First-principles data

Ba2EuBiO6 (P-1) was studied in HSE06, where its calculated energy band gap equals 3.4 eV.
Within r2SCAN with HSE06 band edges, H_i in strontium dialuminate (C2/c) is found to have a transition level (−/+) above Ev of 3.86 eV and a transition level (−/+) below Ec of 1.69 eV.
Within r2SCAN+rVV10, thorium(II) chloride (P63/mmc) is found to have an interlayer sliding barrier of 1.37 meV Å⁻².
Within r2SCAN, 6H-CaAlSi (remark: In frozen waves, with the same functional and other k-points, the mode nearest to the one at 30 cm⁻¹ lies at 45, so that frequency is doubtful; In frozen waves, with the same functional and other k-points, the mode nearest to the one at 31 cm⁻¹ lies at 45, so that frequency is doubtful) is found to have a pressure dependence ∂νi/∂P of the highest-frequency vibration of 6.9 cm-1/GPa, a −d ln ω_max/d ln V of 0.82, a smallest Gruneisen parameter of phonon modes at 50 cm-1 and above of 0.82 and a K of 54 GPa.